First-principles data

[r2SCAN+U] sodium cobalt vanadium oxide NaCo2VO6 in Cm: unit cell volume = 233.6 Å³, number of formula units Z = 2
[r2SCAN+rVV10] gallium tin chloride GaSnCl3 in R-3: cell volume V (hexagonal axes) = 839.1 Å³, number of formula units Z = 6
[r2SCAN meta-GGA] ordered PuAs0.25P0.75 in Pm-3m: unit cell volume = 191.9 Å³, number of atoms in the cell = 8
[PET-MAD-S 1.6 (machine-learned potential)] radium strontium telluride Ra4SrTe5 in R-3m: unit-cell volume (hexagonal axes) = 1370 Å³, number of atoms in the cell = 30
[r2SCAN meta-GGA] GaAlAs2 in Pmc21: conventional cell volume = 182.6 Å³, number of formula units Z = 2
[r2SCAN+rVV10] BiAuSc2O6 in Imm2: unit cell volume (Z = 4) = 497.6 Å³
[BEEF-vdW] yttrium gold germanide YAuGe in P63mc: unit cell volume (Z = 2) = 128.9 Å³, volume per atom = 21.48 Å³
[r2SCAN meta-GGA] Cu3Al in P63/mmc: conventional cell volume = 96.48 Å³, number of atoms in the cell = 8
[PET-MAD-S 1.6 (machine-learned potential)] barium lanthanum silicide BaLaSi2 in Cmcm: cell volume V (16 atoms) = 465.7 Å³, volume per atom = 29.11 Å³
[r2SCAN+rVV10] GeNb2Se4 in P21/c: unit cell volume = 312.1 Å³, number of atoms in the cell = 14
[MACE-MPA-0 (machine-learned potential)] BeZn3Te4 in P-43m: unit cell volume = 223.9 Å³, number of atoms in the cell = 8
[revPBE] ordered Cd0.5Zn0.5Te in P3m1: conventional cell volume (4 atoms) = 137.7 Å³
[revTPSS] BAlSb2 in P-4m2: unit cell volume (4 atoms) = 94.07 Å³
[Stillinger-Weber (force field)] Hg5Se2Te3 in I-4m2: unit cell volume = 628.1 Å³, number of formula units Z = 2
[PET-OMat-S+D3(BJ) (machine-learned potential)] ordered W0.75Mo0.25Se2 in Imm2: unit cell volume = 478.6 Å³, number of atoms in the cell = 24
[DFT (PBEsol)] Cd4SeTe3 in Cmmm: cell volume = 413.3 Å³, number of formula units Z = 2